Simulation summary

DFT-r2SCAN gives HeZr6Nb4Ge6 (P-31m) (non-spin-polarized) an average volume per atom of 18 Å^3/atom.
DFT-r2SCAN predicts that Sr2CuCrO3S (P4/nmm) has a density of 5.27 g/cc and an energy of cohesion of 5.10 eV/atom.